r²SCAN+U gives monoclinic MgMnSi2O6 in C2/c (T/K = 300) a median group velocity of heat-carrying phonons along the direction of highest thermal conductivity of 3.0 km/s and a median phonon scattering time for heat-carrying modes in the direction of best heat conduction of 2.4 ps.

r²SCAN+U predicts that orthorhombic Y2FeO5 in Pnma (T/K = 300) has a median group velocity of heat-carrying phonons along the direction of lowest thermal conductivity of 3.2 km/s and a median phonon scattering time for heat-carrying modes in the direction of poorest heat conduction of 17 ps.

r²SCAN+U+rVV10 predicts that CoMnO4 in Pmc21 (at 300 K) has a median group velocity of heat-carrying phonons along the direction of lowest thermal conductivity of 1.8 km/s and a median phonon scattering time for heat-carrying modes in the direction of poorest heat conduction of 39 ps.

r²SCAN+rVV10 predicts that monoclinic AlTe (aluminium monotelluride) in C2/m (T/K = 600) has a median group velocity of heat-carrying phonons along the direction of lowest thermal conductivity of 0.70 km/s and a median phonon scattering time for heat-carrying modes in the direction of poorest heat conduction of 19 ps.

r²SCAN+rVV10 predicts that orthorhombic Ba2InGaSe5 in Cmc21 (T/K = 300) has a median group velocity of heat-carrying phonons along the direction of lowest thermal conductivity of 1.7 km/s and a median phonon scattering time for heat-carrying modes in the direction of poorest heat conduction of 13 ps.

r²SCAN+U predicts that orthorhombic MgCrBO4 in Pnma (T/K = 300) has a median group velocity of heat-carrying phonons along the direction of lowest thermal conductivity of 3.6 km/s and a median phonon scattering time for heat-carrying modes in the direction of poorest heat conduction of 14 ps.

DFT-r2SCAN predicts that tetragonal La2Hf2O5Se2 in I4/mmm (T/K = 300) has a median group velocity of heat-carrying phonons along the direction of lowest thermal conductivity of 1.9 km/s and a median phonon scattering time for heat-carrying modes in the direction of poorest heat conduction of 48 ps.

r²SCAN+rVV10 gives monoclinic Sn3Se2S2 in C2/m (T/K = 300) a median group velocity of heat-carrying phonons along the direction of highest thermal conductivity of 1.4 km/s and a median phonon scattering time for heat-carrying modes in the direction of best heat conduction of 9.3 ps.

r²SCAN+U gives SrMnSeO6 in P312 (at 600 K) a median group velocity of heat-carrying phonons along the direction of lowest thermal conductivity of 2.2 km/s and a median phonon scattering time for heat-carrying modes in the direction of poorest heat conduction of 6.1 ps.

r²SCAN+U predicts that hexagonal Fe2(SeO3)3 (iron(III) selenite) in P63/m (T/K = 600) has a median group velocity of heat-carrying phonons along the direction of lowest thermal conductivity of 1.4 km/s and a median phonon scattering time for heat-carrying modes in the direction of poorest heat conduction of 9.4 ps.

DFT-r2SCAN gives trigonal CaGeIrO6 in P-31c (T/K = 600) a median group velocity of heat-carrying phonons along the direction of highest thermal conductivity of 2.6 km/s and a median phonon scattering time for heat-carrying modes in the direction of best heat conduction of 6.0 ps.

DFT-r2SCAN predicts that monoclinic ZnMoO4 (zinc molybdenum oxide) in P2/c (T/K = 600) has a median group velocity of heat-carrying phonons along the direction of lowest thermal conductivity of 1.6 km/s and a median phonon scattering time for heat-carrying modes in the direction of poorest heat conduction of 1.0 ps.

r²SCAN+rVV10 gives orthorhombic Ba5In4Te4S7 in Imm2 (T/K = 600) a median group velocity of heat-carrying phonons along the direction of highest thermal conductivity of 1.2 km/s and a median phonon scattering time for heat-carrying modes in the direction of best heat conduction of 4.7 ps.

r²SCAN+rVV10 gives rhombohedral NaTbSe2 in R-3m (T/K = 300) a median group velocity of heat-carrying phonons along the direction of highest thermal conductivity of 1.4 km/s and a median phonon scattering time for heat-carrying modes in the direction of best heat conduction of 12 ps.

r²SCAN+U predicts that triclinic CrNbF6 in P-1 (T/K = 300) has a median group velocity of heat-carrying phonons along the direction of highest thermal conductivity of 2.5 km/s and a median phonon scattering time for heat-carrying modes in the direction of best heat conduction of 2.6 ps.

DFT-r2SCAN gives calcium metaborate(I) (T/K = 300) a median group velocity of heat-carrying phonons along the direction of highest thermal conductivity of 4.9 km/s.

r²SCAN+U predicts that orthorhombic BaNiO2 in Cmcm (T/K = 300) has a median group velocity of heat-carrying phonons along the direction of highest thermal conductivity of 3.6 km/s and a median phonon scattering time for heat-carrying modes in the direction of best heat conduction of 2.2 ps.

r²SCAN+rVV10 gives W3MoSe4S4 in P-6m2 (at 600 K) a median group velocity of heat-carrying phonons along the direction of lowest thermal conductivity of 1.4 km/s and a median phonon scattering time for heat-carrying modes in the direction of poorest heat conduction of 52 ps.

r²SCAN+rVV10 predicts that MgTe in R-3m (at 300 K) has a median group velocity of heat-carrying phonons along the direction of lowest thermal conductivity of 0.82 km/s and a median phonon scattering time for heat-carrying modes in the direction of poorest heat conduction of 49 ps.

r²SCAN+rVV10 gives VSbSe3 in Pnma (at 600 K) a median group velocity of heat-carrying phonons along the direction of highest thermal conductivity of 1.6 km/s and a median phonon scattering time for heat-carrying modes in the direction of best heat conduction of 4.9 ps.

r²SCAN+rVV10 predicts that trigonal Ga2SeS in P-3m1 (T/K = 300) has a median group velocity of heat-carrying phonons along the direction of highest thermal conductivity of 2.0 km/s and a median phonon scattering time for heat-carrying modes in the direction of best heat conduction of 33 ps.

r²SCAN+rVV10 gives monoclinic YBiSe3 in P21/m (T/K = 600) a median group velocity of heat-carrying phonons along the direction of highest thermal conductivity of 1.2 km/s and a median phonon scattering time for heat-carrying modes in the direction of best heat conduction of 5.4 ps.

r²SCAN+rVV10 predicts that tetragonal KAlTe2 in I4/mcm (T/K = 300) has a median group velocity of heat-carrying phonons along the direction of lowest thermal conductivity of 1.1 km/s and a median phonon scattering time for heat-carrying modes in the direction of poorest heat conduction of 11 ps.

r²SCAN+rVV10 gives CuAsS2 in Pnma (at 300 K) a median group velocity of heat-carrying phonons along the direction of lowest thermal conductivity of 1.6 km/s and a median phonon scattering time for heat-carrying modes in the direction of poorest heat conduction of 26 ps.